DFT results

Calculations on BiB$_{2}$O$_{4}$F (No. 145) with r2SCAN yield a 11 component of the elastic stiffness tensor in Voigt notation of 170 GPa, a 12 component of the elastic stiffness tensor in Voigt notation of 33.3 GPa, a 13 component of the elastic stiffness tensor in Voigt notation of 65.8 GPa, a 33 component of the elastic stiffness tensor in Voigt notation of 218 GPa, a 44 component of the elastic stiffness tensor in Voigt notation of 56.3 GPa and a 14 component of the elastic stiffness tensor in Voigt notation of -4.5 GPa.

Calculations on CsAuF$_{6}$ (No. 166) (-1% biaxial strain in the (0001) plane) with PBE0-1/3+SOC yield a wavenumber of the lowest-lying optical phonon at the Brillouin zone centre (negative if imaginary) of -27.48 1/cm.

With r²SCAN+U, we obtain for AlV$_{3}$O$_{6}$ (No. 5) a 11 component of the elastic stiffness tensor in Voigt notation of 258 GPa, a 12 component of the elastic stiffness tensor in Voigt notation of 110 GPa, a 13 component of the elastic stiffness tensor in Voigt notation of 99.4 GPa, a 22 component of the elastic stiffness tensor in Voigt notation of 246 GPa, a 23 component of the elastic stiffness tensor in Voigt notation of 105 GPa and a 33 component of the elastic stiffness tensor in Voigt notation of 260 GPa.

With r²SCAN+rVV10, we obtain for YAlSe$_{3}$ (No. 6) a distance to the convex hull of 65 meV atom⁻¹, an atomisation energy per atom of 4.77 eV per atom and a crystal density of 4.18 g/cc.

With r²SCAN+rVV10, we obtain for SrPb2Br6 (C2/m) a mean Bader effective charge Q$_{B}$ of Sr of 1.60 e, a mean Bader effective charge Q$_{B}$ of Pb of 1.22 e and a mean Bader effective charge Q$_{B}$ of Br of -0.67 e.

Calculations on AgSeO3 (P21/m) with r²SCAN+rVV10 yield a saturation magnetisation μ_0M_s of 0.072 T and a spin polarisation P(E$_{F}$) of -69 %.

Calculations on MgIn on Ge(111) with r²SCAN with HSE06 band edges (remark: this method failed its lab check) yield a barrier height Φ$_{Bn}$ of 0.61 eV and a barrier height Φ$_{Bp}$ of 0.04 eV.

With r²SCAN+SOC, we obtain for Ag$_{2}$CdGeO$_{4}$ (No. 82) (remark: The undoped crystal's own electrons and holes change the coefficient by 10 μV/K or more up to 10²⁰ per cm³ at 300 K, up to 10²⁰ at 600 K and up to 10²¹ at 900 K, and the second set's often at heavier doping and lower temperature too. Those values, of which some even have their sign reversed, hang on the overlap, and on giving electrons and holes the same relaxation time. r2SCAN can close a real gap. HSE06 gives these bands a gap of 0.83 eV) an intrinsic electrical conductivity divided by the relaxation time at 300 K of 3.6 ×10¹⁸ per Ω m s, an intrinsic electrical conductivity divided by the relaxation time at 600 K of 5.8 ×10¹⁸ per Ω m s and an intrinsic electrical conductivity divided by the relaxation time at 900 K of 8.7 ×10¹⁸ per Ω m s.

With r2SCAN, we obtain for ZrAu$_{4}$In (No. 65) an electronic density of states at the Fermi level N(E$_{F}$) of 0.18 per eV per atom.

With r2SCAN, we obtain for TiNb2B6 (P6/mmm) a volume of 9 Å³ per atom.

Calculations on CsAgCdTeSe (No. 62) with HSE06+D3 yield a formation energy of -0.8 eV per atom.

With PBEsol, we obtain for copper at the magnesium position (Cu$_{Mg}$) (site 1 of 2) in Mg$_{3}$Pt$_{12}$Ge (No. 123) (1 in 6) a ΔE$_{sub}$ of 2.0 eV.

Calculations on B migration by the interstitial mechanism in Ge (Fd-3m) (diamond-cubic, charge +1) with HSE06 yield a migration barrier for 3D diffusion of 0.58 eV.

Calculations on KOH (No. 14) with HSE06 yield a theoretical E$_{g}$ of 5.6 eV.

With r²SCAN+SOC, we obtain for free carriers (electrons) in SrLaAuS$_{3}$ (No. 63) a maximum PF/τ at 300 K of 5.0 ×10¹⁰ W/(m K² s), a maximum PF/τ at 600 K of 15 ×10¹⁰ W/(m K² s) and a maximum PF/τ at 900 K of 27 ×10¹⁰ W/(m K² s).

With HISS+SOC, we obtain for CsBr$_{3}$ (No. 62) a theoretical E$_{g}$^dir of 3.773 eV.

Calculations on AgInSe$_{2}$ (No. 160) with r²SCAN+rVV10 yield a shortest In–Se distance of 2.51 Å and a shortest Ag–Se distance of 2.55 Å.

With r2SCAN, we obtain for HfMnRh$_{2}$ (No. 123) an electronic density of states at the Fermi level N(E$_{F}$) of 0.25 per eV per atom.

Calculations on tantalum at the cadmium position (Ta$_{Cd}$) in hexagonal CdSe with r²SCAN+rVV10 with HSE06 band edges (remark: further charges may be stable) yield a FWHM at 300 K of the luminescence from electron capture by a centre of charge +3 of 0.27 eV.

With PBEsol+DMFT, we obtain for a (001)-oriented CrNiP surface (No. 62) (6.7 Å film) (remark: not the ground state) a largest paramagnetic-state d-shell local moment at long times of 3.659 μ_B and a max. instantaneous d moment of 3.859 μ_B.

With rVV10, we obtain for TaWV$_{2}$S$_{8}$ (No. 156) a bulk modulus B$_{0}$ of 54 GPa.

Calculations on HfCrCo (No. 74) with r2SCAN yield a ρ × λ (worst axis) of 14.8 ×10⁻¹⁶ Ω m².

Calculations on zinc-blende HgTe (temperature: 300) with Boltzmann equation in PBEsol (remark: without scattering by electrons) yield a PBEsol-BTE ⟨κ$_{lat}$⟩ at 300 K of 1.97 W/m-K, a phonon thermal conductivity κ$_{ph}$ in the direction where it is lowest, from the Boltzmann equation with the PBEsol functional at 300 K of 1.97 W/m-K and a κ$_{L}$,max/κ$_{L}$,min at 300 K from the PBEsol phonon BTE of 1.00. Measurements on HgTe (F-43m) find a thermal conductivity of 2 W/(m K) (298 K, undoped).

With r²SCAN+rVV10, we obtain for inverse perovskite Ba$_{3}$PbO an imaginary part of the interband dielectric function at 0.5 eV of 14, an imaginary part of the interband dielectric function at 0.75 eV of 14, an imaginary part of the interband dielectric function at 1 eV of 12, an imaginary part of the interband dielectric function at 1.25 eV of 11, an imaginary part of the interband dielectric function at 1.5 eV of 11 and an imaginary part of the interband dielectric function at 2 eV of 13.